First-principles data

Calculations on Y4AsP2S in P2/m, #10 with DFT-r2SCAN yield a unit cell volume of 183.4 Å³, a number of formula units Z of 1 and a volume per atom of 22.93 Å³.

Calculations on ScZn2Si2 in C2/m, #12 with DFT-r2SCAN yield a unit cell volume of 168.2 Å³ and a number of formula units Z of 2.

Calculations on Ba3FeF9 in Pnma, #62 with r2SCAN+U yield a unit cell volume of 860.1 Å³, a number of atoms in the cell of 52 and a volume per atom of 16.54 Å³.

Calculations on Au6Ga5 in Cm with DFT-r2SCAN yield a unit cell volume (Z = 2) of 397.8 Å³ and a volume per atom of 18.08 Å³.

With DFT-r2SCAN, we obtain for BaBiF5 in C2/c, #15 a unit cell volume of 444.1 Å³ and a number of atoms in the cell of 28.

With SG4, we obtain for cubic Laves phase NbCr2 a unit cell volume (24 atoms) of 324.6 Å³ and a volume per atom of 13.52 Å³.

With DFT-r2SCAN, we obtain for Co3Si in I-4 a unit cell volume (32 atoms) of 350.4 Å³.

Calculations on NaScZr2O6 in Amm2, #38 with DFT-PBE yield a unit cell volume (Z = 2) of 285.3 Å³.